At the HSE06 level, K3 Nb2 O9 Ta1 (space group No. 147) shows a unit-cell volume of 458.4 Å³ and a number of atoms in the cell of 30. According to r²SCAN, Ga4 Sc3 Y1 (space group No. 123) has a conventional cell volume of 157.3 Å³, a number of atoms in the cell of 8 and a volume per atom of 19.66 Å³. According to PBEsol, Ca1 Ge1 O5 Zr1 (space group No. 15) has a unit cell volume (32 atoms) of 425.6 Å³. At the HSE06+D3 level, F7 Nb1 Sc1 (space group No. 139) shows a volume of the conventional unit cell (Z = 4) of 463.3 Å³ and a volume per atom of 12.87 Å³. At the r²SCAN level, B1 O47 Si23 Tc1 (space group No. 1) shows a cell volume V of 918.7 Å³, a number of formula units Z of 1 and a volume per atom of 12.76 Å³. At the r²SCAN level, Ge1 Pt6 Tl1 (space group No. 121) shows a volume of the unit cell (Z = 2) of 257.9 Å³. At the r²SCAN level, NiSbO4 (space group I41md) shows a unit cell volume (Z = 4) of 252.0 Å³ and a volume per atom of 10.50 Å³. At the r2SCAN+rVV10 level, Au3 Bi2 Cs1 K2 (space group No. 194) shows a unit-cell volume (16 atoms) of 534.4 Å³. At the BEEF-vdW level, Sn2 Ti3 Zr3 (space group No. 6) shows a volume of the conventional unit cell of 164.0 Å³, a number of formula units Z of 1 and a volume per atom of 20.50 Å³. According to HSE06, N2 Sc1 Ti1 (space group No. 141) has a unit cell volume (16 atoms) of 162.9 Å³. According to r²SCAN, Ca2 Cd3 Se4 Te1 (space group No. 8) has a conventional cell volume of 509.4 Å³ and a number of atoms in the cell of 20. At the vdW-DF-cx level, Al4 As1 Sb3 (space group No. 121) shows a cell volume V (16 atoms) of 444.9 Å³. According to r²SCAN, tetragonal CaWO₄ has a conventional cell volume of 311.5 Å³, a number of formula units Z of 4 and a volume per atom of 12.98 Å³. According to r²SCAN, Ba1 Sr4 Zn1 (space group No. 123) has a unit cell volume (6 atoms) of 288.7 Å³. According to PBE0, B20 PtAl has a cell volume V (8 atoms) of 115.7 Å³. At the MACE-MPA-0 (machine-learned potential) level, C1 N2 Ta2 V1 (space group No. 6) shows a unit cell volume of 65.32 Å³ and a number of formula units Z of 1. At the r²SCAN level, Cu1 S2 Ti1 (space group No. 156) shows a cell volume (Z = 1) of 67.28 Å³ and a volume per atom of 16.82 Å³. According to r2SCAN+rVV10, TaMn3Ge2C2 (space group P3m1) has a unit cell volume of 95.12 Å³ and a number of atoms in the cell of 8. According to LDA, Bi1 Ca4 I1 Se2 (space group No. 139) has a unit cell volume of 452.2 Å³, a number of atoms in the cell of 16 and a volume per atom of 28.26 Å³. At the SevenNet-l3i5 (machine-learned potential) level, O2 Zr1 (space group No. 12) shows a cell volume of 369.2 Å³ and a number of atoms in the cell of 24. At the LDA level, Ba2Zn2AsSbF2 (space group P4mm) shows a conventional cell volume of 170.1 Å³, a number of atoms in the cell of 8 and a volume per atom of 21.26 Å³. According to HSE06, KTlPb2Br6 (space group R3) has a volume of the conventional unit cell (hexagonal axes) of 1177 Å³ and a number of atoms in the cell of 30. According to PET-OMAD-S (machine-learned potential), O4 Si1 Sn1 (space group No. 65) has a cell volume of 119.2 Å³, a number of formula units Z of 2 and a volume per atom of 9.931 Å³. At the SevenNet-l3i5 (machine-learned potential) level, Cd3Cu2O5 (space group Immm) shows a unit cell volume of 244.6 Å³ and a number of atoms in the cell of 20. At the r²SCAN level, La1 Mg1 Pd4 (space group No. 216) shows a cell volume (Z = 4) of 446.9 Å³. According to rVV10, Ge2SSe (space group Pmn21) has a volume of the conventional unit cell of 189.4 Å³, a number of formula units Z of 2 and a volume per atom of 23.67 Å³. At the r²SCAN level, Ti6O11 (space group C2/m) shows a conventional cell volume (34 atoms) of 378.4 Å³. At the PET-OMat-S (machine-learned potential) level, AgCuZn4 (space group C2/m) shows a conventional cell volume of 175.9 Å³ and a number of formula units Z of 2. At the PET-OMat-S (machine-learned potential) level, Ag3 Li5 (space group No. 65) (remark: doubtful: it relaxed to a cell whose proportions differ from the given one's by over 8%) shows a cell volume V (16 atoms) of 262.9 Å³. At the r²SCAN level, Ta1 V1 W1 (space group No. 129) shows a unit cell volume of 94.44 Å³, a number of atoms in the cell of 6 and a volume per atom of 15.74 Å³. At the LDA level, Ge1 Sn1 (space group No. 216) shows a unit-cell volume of 218.0 Å³ and a number of atoms in the cell of 8. At the BEEF-vdW level, Cl1 H2 La1 (space group No. 12) shows a volume of the conventional unit cell (Z = 4) of 291.3 Å³.